Simulation summary

When Nb2WTiO8 (niobium tungsten titanium oxide) (space group Cmmm) is calculated with PBEsol, the unit cell volume is 269.0 Å³ and the number of formula units Z is 2.

When GePbCSn (space group P3m1) is calculated with rev-vdW-DF2, the cell volume is 185.1 Å³ and the number of formula units Z is 2.

We ran HSEsol on ZrPtCoZn (space group I-4m2) and found that its cell volume is 121.7 Å³, its number of formula units Z is 2 and its volume per atom is 15.21 Å³.

We ran MS0 on the Mg-Sc-In compound MgSc2In (space group Cmcm) and found that its volume of the unit cell is 360.5 Å³ and its number of formula units Z is 4.

When stishovite (SiO2) (space group P42/mnm) is calculated with rigid-ion Morse (force field), the unit cell volume (Z = 2) is 50.12 Å³.

We ran PET-MAD-S 1.6 (machine-learned potential) on YSc2F9 (yttrium scandium fluoride) (space group Cmmm) and found that its conventional cell volume (24 atoms) is 426.6 Å³.

We ran PBEsol on InAlSb2 (space group R3m) and found that its cell volume (hexagonal axes) is 382.5 Å³ and its number of atoms in the cell is 12.

When Fe53Bi (space group R32) is calculated with r²SCAN, the unit-cell volume (hexagonal axes, 162 atoms) is 2020 Å³.

When the Re-Os compound ReOs3 (space group P63/mmc) is calculated with r²SCAN, the conventional cell volume is 113.2 Å³, the number of atoms in the cell is 8 and the volume per atom is 14.15 Å³.

When Bi2O2Se (space group I4/mmm) is calculated with PET-OMat-S (machine-learned potential), the volume of the unit cell is 190.7 Å³, the number of atoms in the cell is 10 and the volume per atom is 19.07 Å³.

When CuCrS2 (copper chromium sulfide) (space group R3m) is calculated with PBE, the unit-cell volume (hexagonal axes, Z = 3) is 197.8 Å³.

When the Y-Ta-Ni compound YTa2Ni2 (space group I4/mmm) is calculated with r²SCAN+rVV10, the cell volume V is 177.5 Å³ and the number of atoms in the cell is 10.

We ran PBE on CaTa2O6 (calcium tantalum oxide) (space group P42/mnm) and found that its volume of the unit cell (Z = 2) is 232.5 Å³.

When SnGeCO (space group P3m1) is calculated with PBE+D3(BJ) (remark: doubtful), the cell volume is 59.20 Å³ and the number of formula units Z is 1.

We ran r²SCAN+D3(BJ) on InB5N5P (space group P3m1) and found that its unit cell volume (12 atoms) is 117.7 Å³ and its volume per atom is 9.809 Å³.

We ran SG4 on Mg4BaGeSi2 (space group P4/mmm) and found that its cell volume V is 179.5 Å³ and its number of atoms in the cell is 8.